PBEsol+DMFT predicts that a neutral Pb-on-Co antisite (Pb_Co) in trigonal PbCo₂F₆ (P-31m, no. 162) (simulation box of 27 atoms) has a long-time d-shell moment in the paramagnet (maximum over sites) of 2.922 Bohr magnetons and a max. instantaneous d moment of 2.935 Bohr magnetons.
PBEsol+DMFT predicts that CoSn (P21/m) has a long-time d-shell moment in the paramagnet (maximum over sites) of 0.360 Bohr magnetons, a max. instantaneous d moment of 1.427 Bohr magnetons and a quasiparticle mass enhancement of 1.621.
PBEsol+DMFT predicts that tetragonal Mn₃N₂ (I4/mmm, no. 139) (-1.5% axial strain in the [001] direction) (remark: not the ground state) has a long-time d-shell moment in the paramagnet (maximum over sites) of 3.616 Bohr magnetons and a max. instantaneous d moment of 3.804 Bohr magnetons.
PBEsol+DMFT predicts that tetragonal Pd₂Ni (I4/mmm, no. 139) has a long-time d-shell moment in the paramagnet (maximum over sites) of 0.736 Bohr magnetons and a max. instantaneous d moment of 1.068 Bohr magnetons.